Compound  Symmetry  Functional  Result
B1 CaSe  -  r²SCAN+rVV10  volume of the unit cell (Z = 4) 206.2 Å³; volume per atom 25.78 Å³
tetragonal Lu₃PtAu₂  P4/mmm, tetragonal  MACE-MPA-0 (machine-learned potential)  volume of the conventional unit cell (6 atoms) 127.9 Å³; volume per atom 21.32 Å³
Heusler MnNi₂Al  -  GGA-PBEsol  volume of the conventional unit cell (Z = 4) 186.4 Å³
cubic Fr₂TlScCl₆  Fm-3m, cubic  GGA-PBEsol  unit cell volume (40 atoms) 1316 Å³; volume per atom 32.91 Å³